Computed values

formula	symmetry	case	theory	remark	result
Sr3BN3	P4/mmm	B on N's site, site 2g at 0 0 0.34, in the growth that favours it most	r²SCAN with HSE06 band edges	further charges may be stable	formation energy at the VBM for charge state -1 5.36 eV; formation energy at the VBM for charge state -2 6.20 eV
Ti₃Ru₄Cu	R3̄m	-	DFT-PBEsol	-	wavenumber of the lowest-lying optical phonon at the Brillouin zone centre (negative if imaginary) 131.0 1/cm; e-ph resistivity at 300 K (I ∥ ab) 30.45 uOhm cm; c-axis resistivity due to electron-phonon scattering at 300 K 35.95 uOhm cm; dimensionless electron–phonon coupling λ_el-ph 0.487; electronic mean free path at T = 300 K 5.310 nm